First-principles data

BEEF-vdW run on hexagonal vanadium diselenide (space group No. 186) finished: volume per atom = 22.1 Å3/atom
r²SCAN run on tetragonal GaSi2Y2 (space group No. 127) finished: compression modulus = 78 GPa